DFT results

* glassy Sn0.44In0.39Ga0.17Ox: r²SCAN+rVV10 (remark: a learned potential made the glass) Cahill-Watson-Pohl minimum thermal conductivity at T = 300 K 0.94 W m-1 K-1, high-T Cahill-Watson-Pohl minimum thermal conductivity 1.1 W m-1 K-1, vL 5.13 km/s, shear wave velocity 2.65 km/s
* glassy Zr0.82Sc0.18O1.91: r²SCAN+rVV10 (remark: a learned potential made the glass) Cahill-Watson-Pohl minimum thermal conductivity at T = 300 K 1.1 W m-1 K-1, high-T Cahill-Watson-Pohl minimum thermal conductivity 1.3 W m-1 K-1, vL 6.16 km/s, shear wave velocity 3.21 km/s
* glassy Ge0.26Se0.61S0.13: r²SCAN+rVV10 (remark: a learned potential made the glass; its conductivities tend to be high) Cahill-Watson-Pohl minimum thermal conductivity at T = 300 K 0.25 W m-1 K-1, high-T Cahill-Watson-Pohl minimum thermal conductivity 0.26 W m-1 K-1, vL 2.14 km/s, shear wave velocity 1.17 km/s
* glassy Sn0.78Zn0.15Ga0.07O1.81: r²SCAN+rVV10 (remark: a learned potential made the glass) Cahill-Watson-Pohl minimum thermal conductivity at T = 300 K 0.97 W m-1 K-1, high-T Cahill-Watson-Pohl minimum thermal conductivity 1.1 W m-1 K-1, vL 5.22 km/s, shear wave velocity 2.70 km/s
* glassy Ta0.69Si0.21Pb0.1O2.24: r²SCAN+rVV10 (remark: a learned potential made the glass) Cahill-Watson-Pohl minimum thermal conductivity at T = 300 K 0.70 W m-1 K-1, high-T Cahill-Watson-Pohl minimum thermal conductivity 0.75 W m-1 K-1, vL 3.72 km/s, shear wave velocity 2.16 km/s
* glassy Si0.69Zn0.31O1.69: r²SCAN+rVV10 (remark: a learned potential made the glass) Cahill-Watson-Pohl minimum thermal conductivity at T = 300 K 0.92 W m-1 K-1, high-T Cahill-Watson-Pohl minimum thermal conductivity 1.0 W m-1 K-1, vL 4.97 km/s, shear wave velocity 2.89 km/s
* amorphous Ge43Si17Se40: r²SCAN+rVV10 (remark: a learned potential made the glass; its conductivities tend to be high) Cahill-Watson-Pohl minimum thermal conductivity at T = 300 K 0.46 W m-1 K-1, high-T Cahill-Watson-Pohl minimum thermal conductivity 0.47 W m-1 K-1, vL 3.45 km/s, shear wave velocity 1.97 km/s
* glassy PbO–SiO2 (49.3 mol% PbO, 50.7 mol% SiO2): r²SCAN+rVV10 (remark: a learned potential made the glass) Cahill-Watson-Pohl minimum thermal conductivity at T = 300 K 0.54 W m-1 K-1, high-T Cahill-Watson-Pohl minimum thermal conductivity 0.56 W m-1 K-1, vL 3.10 km/s, shear wave velocity 1.68 km/s